wurtzite AlN (#186), substitutional B impurity at the Al site next to a substitutional Mg impurity at the Al site | HSE06 hybrid DFT | complex binding energy ((B_Al-Mg_Al)^{•} formed from B_Al^{•} + Mg_Al^{×}, positive = bound) 0.50 eV | complex binding energy ((B_Al-Mg_Al)^{×} formed from B_Al^{×} + Mg_Al^{×}, positive = bound) 0.81 eV | complex binding energy ((B_Al-Mg_Al)′ formed from B_Al^{×} + Mg_Al′, positive = bound) 0.12 eV
Ag2SF (#74) | r2SCAN meta-GGA | real part of the dielectric function at 633 nm -2.3 | imaginary part of the dielectric constant at a wavelength of 633 nm 4.5
LiTl3S2 (C2/m) | HSE06 hybrid DFT | theoretical band gap 1.51 eV
CoPt2 (#139) | r2SCAN meta-GGA | normalized volume derivative of the magnetic moment, (V/M)(dM/dV) 0.08 | B 237 GPa
CsMgBeCl5 (P1) | DFT (PBEsol) | Hill shear modulus 4.54 GPa | Young's modulus (Voigt–Reuss–Hill average) 11.33 GPa | largest normal-mode wavenumber at the simulation cell's Brillouin-zone center 634.2 cm-1 | mixing enthalpy with respect to C2 CsBe2Cl5 and C2 CsMg2Cl5 -3.440 meV per atom | Voigt-Reuss-Hill Poisson ratio ν_VRH 0.249 | polycrystalline longitudinal sound velocity 2.331 km/s
RbPuTe2 (#194) | r2SCAN+rVV10 | magnetization 0.38 T
CaO2H2 (0001) covered by hafnium (0001) | r2SCAN+rVV10 with HSE06 band edges (remark: this method failed a lab check: a barrier's change between two metals on one substrate) | E_c − E_F at the interface 1.63 eV | E_F − E_v at the interface 4.51 eV
Fe2Co4GaSi (#166) | r2SCAN meta-GGA | real part of the dielectric function at 633 nm 17 | imaginary part of the dielectric constant at a wavelength of 633 nm 31